Computed values

PBE+D3(BJ) gives a neutral K-on-Mg antisite in RbKMg2F6 in P4/mmm (30-atom cell, from the pure elements) (remark: doubtful: it includes the strain energy of another functional's geometry) a formation enthalpy of 7.73 eV.
DFT (r2SCAN) gives a neutral vacancy on the O sublattice in K4FeCrO8 in P21/m (O-rich) a formation enthalpy of 1.59 eV.
r²SCAN+rVV10 predicts that a neutral vacancy on the Se sublattice in RuMo2Se4 in P-1 (Se-rich) has a formation enthalpy of 3.07 eV.
DFT (PBEsol) gives a neutral Ru-on-Pt antisite in Ru2Pt in Immm (27-atom cell, Ru-rich) a formation enthalpy of 0.26 eV.
r²SCAN+U gives a neutral vacancy on the O sublattice in La2CuFeO6 in R-3 (O-rich) a formation enthalpy of 2.61 eV.
DFT (PBEsol) gives a neutral Mg self-interstitial in Mg2AsI in P3m1 (vs. pure elements, 36 atoms/cell) a formation enthalpy of 2.21 eV.
PBE+D3(BJ) predicts that a neutral vacancy on the Sb sublattice in rhombohedral Sb2Te3 (Te-rich chemical potentials, 35 atoms per supercell, biaxial ε_∥ = +2% in (0001)) has a formation enthalpy of 1.40 eV.
DFT (PBEsol) gives a neutral vacancy on the C sublattice (site 2 of 3) in Ti2Mo2C3 in R3m (vs. pure elements, 28 atoms/cell) a formation enthalpy of 1.51 eV.
PET-OMat-S (machine-learned potential) predicts that neutral antisite As on the Al sublattice (next to 4 As) in Al3PAs2 in I-4m2 (vs. pure elements, 54 atoms/cell) has a formation enthalpy of 2.07 eV.
SevenNet-0 (machine-learned potential) gives neutral antisite Mg on the Ir sublattice in MgIr2O4 in Fd-3m (vs. pure elements, 28 atoms/cell) a formation enthalpy of -6.30 eV.
DFT (PBEsol) predicts that a neutral vacancy on the Cu sublattice in chalcopyrite CuGaSe2 in I-42d (vs. pure elements, 32 atoms/cell) (remark: doubtful: it includes the strain energy of another functional's geometry) has a formation enthalpy of -0.20 eV.
DFT (PBEsol) gives a neutral vacancy on the Al sublattice (site 1 of 3) in ordered In0.5Al1.5O3 in Cm (vs. pure elements, 30 atoms/cell) a formation enthalpy of 11.61 eV.
PET-OMat-S+D3(BJ) (machine-learned potential) gives a neutral Mo interstitial in Mo4SSe7 in Pm (24-atom cell, from the pure elements) a formation enthalpy of 1.81 eV.
DFT (PBEsol) gives a neutral Fe vacancy in FeCo2Ni in I-4m2 (32-atom cell, from the pure elements) (remark: doubtful) a formation enthalpy of 2.23 eV.
MACE-MPA-0 (machine-learned potential) gives neutral H at an interstitial site in B1 LaSb (32-site supercell, μ_Sb at the Sb-rich limit) a formation enthalpy of 0.47 eV.
LAK gives a neutral Sn vacancy (9-fold site) in SnPS3 in Pc (40-atom cell, from the pure elements) (remark: doubtful: it includes the strain energy of another functional's geometry) a formation enthalpy of 2.58 eV.
MACE-MPA-0 (machine-learned potential) gives a neutral vacancy on the Ge sublattice in ordered Ge0.5Si0.5O2 in Cmmm (vs. pure elements, 24 atoms/cell) a formation enthalpy of 10.10 eV.
DFT (PBEsol) gives a neutral vacancy on the N sublattice (next to 1 Al, 2 Sc and 3 Y) in ordered YSc0.5Al0.5N2 in P2/m (vs. pure elements, 32 atoms/cell) a formation enthalpy of 3.39 eV.
DFT (PBEsol) predicts that neutral C at an interstitial site in Ba3Mo2O7 in I4/mmm (vs. pure elements, 24 atoms/cell) has a formation enthalpy of 7.54 eV.
DFT (PBE) gives neutral antisite In on the Ag sublattice in alpha′-Ag3In (32-site supercell, μ_Ag at the Ag-rich limit) (remark: doubtful) a formation enthalpy of 0.35 eV.
MACE-MPA-0 (machine-learned potential) predicts that a neutral vacancy on the Pd sublattice (8-fold site) in SrPd5 in P6/mmm (36-site supercell, μ_Pd at the Pd-rich limit) has a formation enthalpy of 1.29 eV.
rSCAN predicts that a neutral vacancy on the As sublattice (site 1 of 3) in In3Ga3PAs5 in Pmm2 (vs. pure elements, 24 atoms/cell) (remark: doubtful: it includes the strain energy of another functional's geometry) has a formation enthalpy of 2.77 eV.
DFT (r2SCAN) gives a neutral vacancy on the O sublattice in VO(BO3) in P3 (O-rich) a formation enthalpy of 1.93 eV.
DFT (PBE) predicts that a neutral vacancy on the Ru sublattice (site 1 of 5) in Ru5Pt3 in Pmm2 (32-site supercell, μ_Pt at the Pt-rich limit) has a formation enthalpy of 1.74 eV.